DFT results

1. WS2 grown in a hydrogen ambient (10^−3.5 bar, 600 °C, anion share 0.3) with Ta at a doping level of 10^19.3 cm⁻³ and given a post-growth anneal at 425 °C: VASP (PBEsol with hybrid band edges) (remark: hydrogen from H2 or its compound with the anion, whichever gives it the lower chemical potential) log10 of the hole concentration in cm⁻³ 17.93, supersaturation expressed as a chemical potential difference -0.422 eV
2. GaAs–AlAs mixed crystal with 47% AlAs and Zn impurities at a density of 10^18.4 cm⁻³ (growth conditions: 900 °C, anion share 0.55): our DFT code (r2SCAN) log10 of the hole concentration in cm⁻³ 18.17, acceptor level EA 0.0512 eV, supersaturation expressed as a chemical potential difference -0.960 eV